Simulation summary

crystal, space group, theory, result
Ni2GaGe2, Pmmn, r2SCAN, conventional cell volume (Z = 2) 139.3 Å³; volume per atom 13.93 Å³
hexagonal ZrMoN2, P-6m2, r2SCAN, volume of the unit cell (4 atoms) 43.80 Å³
La2Zr2O7, Fd-3m, r2SCAN, cell volume 1265 Å³; number of formula units Z 8
Zr2TiS2Se4, P-3m1, r2SCAN+D3(BJ), volume of the unit cell 209.5 Å³; number of atoms in the cell 9
monoclinic Ge2SeTe, P21/m, rev-vdW-DF2, cell volume V 204.6 Å³; number of formula units Z 2
monoclinic Ir3Mn, P2/m, r2SCAN, unit cell volume (4 atoms) 56.26 Å³
Li3P, P6/mmm, SevenNet-0 (machine-learned potential), cell volume V 82.35 Å³; number of formula units Z 1
Zr3MoN4, Pmm2, vdW-DF-C09, cell volume V 90.72 Å³; number of atoms in the cell 8
orthorhombic Sc3SeS2, Immm, r2SCAN, volume of the unit cell 223.1 Å³; number of atoms in the cell 12
orthorhombic MoTa, Cmme, PET-OMat-S (machine-learned potential), unit cell volume 135.6 Å³; number of formula units Z 4; volume per atom 16.95 Å³
trigonal In5AlN6, P31m, GFN1-xTB (tight binding), cell volume V (12 atoms) 197.7 Å³
SrO, Pm-3m, r2SCAN, cell volume V (Z = 1) 30.10 Å³
orthorhombic Mo2Hf4La, Immm, r2SCAN, unit cell volume (Z = 2) 315.1 Å³; volume per atom 22.51 Å³
cubic CdCu4Yb, F-43m, r2SCAN, volume of the conventional unit cell 362.4 Å³; number of formula units Z 4; volume per atom 15.10 Å³
Na2LiRhH6, Fm-3m, LDA, cell volume 354.8 Å³; number of formula units Z 4
monoclinic Cd2SeTe, Cm, bond-order (force field), unit cell volume 490.0 Å³; number of formula units Z 4
rhombohedral EuOHBr, R3m, r2SCAN+rVV10, unit cell volume (hexagonal axes) 229.4 Å³; number of formula units Z 3
tetragonal Zn8Ir4Y, I4/mmm, r2SCAN, cell volume V (26 atoms) 402.7 Å³
BaCaPtGa, R3m, r2SCAN, "conventional cell volume (hexagonal axes, 12 atoms) 401.6 Å³"
rhombohedral LuLiTe2, R-3m, r2SCAN-L, unit-cell volume (hexagonal axes) 330.6 Å³; number of formula units Z 3; volume per atom 27.55 Å³
TaVSi3C5, P3m1, r2SCAN, conventional cell volume (10 atoms) 113.2 Å³
hexagonal AlTa2ZrC2, P63/mmc, r2SCAN, cell volume (Z = 2) 167.0 Å³; volume per atom 13.92 Å³
Ga3TiO6, P21/m, r2SCAN+U, volume of the unit cell (Z = 2) 217.8 Å³; volume per atom 10.89 Å³
orthorhombic Al6Pd2Ni2Ca, Amm2, PBEsol, volume of the conventional unit cell 341.7 Å³; number of atoms in the cell 22; volume per atom 15.53 Å³